First-principles data

With LDA (VWN), we obtain for InGeS [P4/nmm] (on the lattice of YGeS) a density of states within about 0.2 eV of the Fermi level of 0.363 states/eV per atom.

With DFT (r2SCAN), we obtain for YWN2 [Pnma] an interband ε2 (3 eV) of 11 and an interband ε2 (5 eV) of 6.6.

Calculations on a dilute Cu dopant in BaAs3 [C2/m, no. 12] with r²SCAN+rVV10 (remark: it replaces As) yield a heat of solution at saturation of 0.96 eV and a change of volume of -1.9 Å³ per solute atom.

With hybrid DFT (HSE06), we obtain for MgHfIrIn [F-43m] a computed smallest direct gap of 1.806 eV, a hole mass (harmonic mean over directions) of 0.518 m_e, a shear modulus (Hill average) of 58.75 GPa, a Young's modulus (Hill average) of 155.7 GPa, an elastic constant C11 of 178.8 GPa and an elastic constant C12 of 132.9 GPa.

Calculations on SrSnI4 [C2/m, no. 12] with r²SCAN+rVV10 shifted to the HSE06 gap yield a refractive index at long wavelengths of 2.24, an electronic permittivity of 5.01, a refractive index at 589 nm of 2.40, a birefringence at long wavelengths of 0.063, a birefringence at 589 nm of 0.089 and a Abbe number of 9.7.

With r²SCAN+U, we obtain for a (10-14) slab of SrMn(SeO4)2 [R-3, no. 148] (top layer O, then O and O, from the bulk band edges) a surface ionization energy of 7.18 eV.

With r²SCAN+rVV10 shifted to the HSE06 gap, we obtain for Pb(HF2)F3 [C2/c, no. 15] a refractive index at 589 nm (along b) of 1.56, a refractive index at 589 nm (at 10° from c) of 1.62 and a refractive index at 589 nm (at 45° from a) of 1.72.

Calculations on C7H12AgBrN2O7S [P-1] with r²SCAN+rVV10 yield an energy above hull of 168 meV/atom, a cohesive energy of 4.44 eV/atom and a density of 2.35 g/cm³.